* Ba2YMoO6 (P21/c): r2SCAN+U nearest-neighbour Mo–O distance 1.92 angstrom, nearest-neighbour Y–O distance 2.20 angstrom, nearest-neighbour Ba–O distance 2.86 angstrom
* Tl2Hg2PdCl8 (thallium mercury palladium chloride) (C2/m, No. 12): r2SCAN+rVV10 nearest-neighbour Pd–Cl distance 2.31 angstrom, nearest-neighbour Hg–Cl distance 2.34 angstrom, nearest-neighbour Tl–Cl distance 3.22 angstrom
* C10H17N3O5 (P-1, No. 2): r2SCAN+rVV10 nearest-neighbour H–O distance 0.97 angstrom, nearest-neighbour H–N distance 1.04 angstrom, nearest-neighbour C–H distance 1.08 angstrom, nearest-neighbour C–O distance 1.25 angstrom, nearest-neighbour C–N distance 1.33 angstrom, closest C–C contact distance 1.38 angstrom
* Li-Au-In compound Li8AuIn2 (R-3m, No. 166): DFT-r2SCAN nearest-neighbour Li–Au distance 2.60 angstrom, closest Li–Li contact distance 2.72 angstrom, nearest-neighbour Li–In distance 2.87 angstrom
* Sc-Pt-In compound Sc5Pt4In (P4/mmm, No. 123): DFT-r2SCAN nearest-neighbour Sc–Pt distance 2.81 angstrom, nearest-neighbour Sc–In distance 3.15 angstrom
* Sr12P5N2 (C2/m, No. 12): r2SCAN+rVV10 nearest-neighbour Sr–N distance 2.58 angstrom, nearest-neighbour Sr–P distance 3.04 angstrom
* Mg7(PO4)2(OH)8 (P21/c): DFT-r2SCAN nearest-neighbour H–O distance 0.97 angstrom, nearest-neighbour P–O distance 1.53 angstrom, nearest-neighbour Mg–O distance 2.00 angstrom
* TlSn2Br6 (thallium tin bromide) (C2/m, No. 12): r2SCAN+rVV10 nearest-neighbour Sn–Br distance 2.62 angstrom, nearest-neighbour Tl–Br distance 3.28 angstrom
* LaAcFeN3 (P21/m): DFT-r2SCAN nearest-neighbour Fe–N distance 1.86 angstrom, nearest-neighbour La–N distance 2.39 angstrom, nearest-neighbour Ac–N distance 2.58 angstrom